First-principles data

When Zn4Cu (Cm, No. 8) is calculated with r²SCAN, the Drude plasma energy ħΩ_p is 7.43 eV, the root-mean-square Fermi velocity is 11.7 ×10⁵ m/s, the product of electrical resistivity ρ and carrier mean free path λ is 11.0 ×10⁻¹⁶ Ω m², the smallest intraband plasma frequency is 6.38 eV, the plasma frequency along the direction where it is highest is 8.42 eV and the ρλ product along the best axis is 8.76 ×10⁻¹⁶ Ω m². When Mg14CuCaO16 (Pmmm, No. 47) (T = 300 K) is calculated with r²SCAN, the heat-carrier mean free path (median) is 190 nm, the median velocity of the phonons responsible for heat conduction is 5.7 km/s and the κ-weighted median phonon relaxation time is 35 ps. We ran r²SCAN on the Zr2CO (0001) surface (R-3m, No. 166) (terminated by half a plane of O over Zr) and found that its WF is 4.20 eV. When the CdPSe3/GeSe vdW heterojunction is calculated with r2SCAN+rVV10, the interlayer binding energy is 16.81 meV Å⁻², the van der Waals gap is 3.377 Å and the interface dipole potential step is -0.05 eV. We ran HSE06 on Sm(HCO2)3 (R3m) and found that its high-frequency dielectric constant is 2.84, its refractive index n is 1.69, its refractive index anisotropy (Δn) is 0.018, its below-gap reflectance is 0.065 and its αel is 11.6 Å³ per formula unit. When Cu7GaAl4 (P-1) is calculated with r²SCAN, the ε″ (interband, 3 eV) is 18 and the ε″ (interband, 5 eV) is 6.6. We ran HSE06+D3 on CH7P7O4 (Pc, No. 7) (+2% equibiaxial strain in (100)) and found that its conduction-band effective mass is 2.43 m_0. When Zn3IrTi4 (P4/mmm, No. 123) is calculated with vdW-DF-cx, the density of states within about 0.2 eV of the Fermi energy is 0.845 states/eV per atom. We ran r2SCAN+rVV10 with HSE06 band edges on the CaIr2P2(0001) [P3_221]/BP(111)B [F-43m] heterointerface and found that its valence band offset of CaIr2P2 with respect to BP is 0.68 eV and its conduction band offset of CaIr2P2 with respect to BP is -0.60 eV. We ran r2SCAN+rVV10 on MnSn2S3 (Pnma) and found that its density of states effective mass for electrons is 0.47 m_0, its effective conduction band density of states (300 K) is 8.2e+18 cm⁻³, its E(next same-spin CB) − E(lowest CB) is 0.00 eV, its hole effective mass is 0.31 m_0, its density of states effective mass of holes is 0.47 m_0 and its Nv at room temperature is 8.1e+18 cm⁻³. We ran TPSSh on wurtzite CdSe (P6_3mc, No. 186) and found that its calculated min. direct gap is 1.403 eV. As measured, CdSe (P63mc) has a band gap of 1.7 eV (300 K). When GaMgTlO4 (R3m, No. 160) is calculated with r²SCAN, the conduction-band effective mass is 0.26 m_0. We ran r²SCAN on Ti2NdLiO6 (Pmc2_1, No. 26) and found that its average ħω_LO is 85 meV. When Al(111) [Fm-3m] on top of SrMg2As2(0001) [P-3m1], fit 2 is calculated with r2SCAN+rVV10 (remark: this method failed a lab check: work of separation), the work of separation W_sep is 0.831 J/m². We ran DD-RSH-CAM with spin-orbit coupling on ordered Mg0.75Hg0.25Te (P-43m, No. 215) and found that its calculated DD-RSH-CAM minimum direct gap minus fundamental gap is 0.00 eV. We ran r²SCAN on beta-ErLiO2 and found that its 1D u_rms(Li) at 298 K is 0.136 Å, its 1D u_rms(Er) at 298 K is 0.064 Å and its 1D u_rms(O) at 298 K is 0.081 Å. When β-InSe is calculated with r2SCAN+rVV10, the energy spacing of the two uppermost valence bands is 0.99 eV. We ran r2SCAN+U on MnNi2Ac3O9 (P-3m1, No. 164) and found that its product of resistivity and electron mean free path along the least favourable axis is 121 ×10⁻¹⁶ Ω m² and its transport spin polarization is 100 %. We ran r²SCAN on NiAs-type ScTe (P6_3/mmc, No. 194) and found that its atomic volume is 25.7 Å3/atom. We ran r2SCAN+rVV10 on Pu2URb3S6 (C2/m, No. 12) and found that its E_f is -1.90 eV per atom. When Al6Zn3Ca2 (P-62m, No. 189) is calculated with r²SCAN (remark: metallic, and in good metals electrons carry most of the heat), the B/G ratio is 1.47, the speed of sound (longitudinal) is 6.11 km/s, the transverse sound velocity is 3.65 km/s, the vm is 4.04 km/s, the Debye temperature θD is 446 K and the minimum lattice thermal conductivity is 1.0 W/m·K. When LaB2C (R-3m, No. 166) is calculated with LDA, the C33 is 257.1 GPa, the C44 is 83.22 GPa, the νH is 0.221, the polycrystalline longitudinal elastic wave velocity vl is 7.149 km/s, the vt (polycrystal) is 4.280 km/s and the Debye temperature derived from elastic moduli is 610.4 K. We ran r2SCAN+rVV10 on C18H12N2O4 (P-1, No. 2) and found that its 2p-projected electron count per C site in the occupied bands is 2.7, its mean energy of the filled carbon 2p states measured from the valence band edge is -4.54 eV, its 1s-projected electron count per H site in the occupied bands is 0.7, its mean energy of the filled hydrogen 1s states measured from the valence band edge is -5.22 eV, its 2p-projected electron count per O site in the occupied bands is 4.4 and its mean energy of the filled oxygen 2p states measured from the valence band edge is -4.02 eV. We ran AMSET without the carriers' screening of phonons (r2SCAN's bands fitted to HSE06's, without spin-orbit coupling) on BeNaAs (P6_3/mmc, No. 194) (temperature: 900, bands: hse06, carriers: holes, doping: 19) and found that its AMSET-predicted Seebeck coefficient α at nh = 10¹⁹ cm⁻³ and T = 900 K is 501 uV/K, its peak thermoelectric power factor (PF) for holes calculated with AMSET at 900 K is 30.9 μW/(cm K²), its maximum p-type power factor along the best axis at 900 K from AMSET is 43.1 μW/(cm K²), its best-to-worst-axis S²σ ratio at 900 K from AMSET, at the hole concentration that maximises the best-axis S²σ is 6.0 and its ZT_max (p-type, T = 900 K, κph assumed) is 1.19.